{"compound": "Li2AgPb", "space_group": "F-43m", "method": "LDA", "unit cell volume [Å³]": 278.5, "number of atoms in the cell": 16}